DFT results

We ran r²SCAN with the coupling to phonons on SrCaZn2 (Pmc21) and found that its electronic heat capacity coefficient calculated with r2SCAN, after any correction for spin-orbit interaction is 9.25 mJ/(mol K²).
When the (10-14) surface plane of 9R-BaRuO3 (terminated by a half layer of O over Ru, from the bulk band edges) is calculated with r2SCAN, the E_vac − E_CBM is 4.11 eV.
We ran r2SCAN on AuPbTeF (P4/nmm) (at 6 GPa) and found that its lowest ω_opt(Γ) (< 0 if imaginary) is -26.70 1/cm.
We ran r2SCAN on BiZn2IrO8 (Cmmm) and found that its solar absorptance α_s (opaque) is 65 %, its luminous transmittance of a 10 nm thick film is 45 %, its energy width ΔE of the hyperbolic window is 0.00 eV and its mean interband ε″ (800–2500 nm) is 10.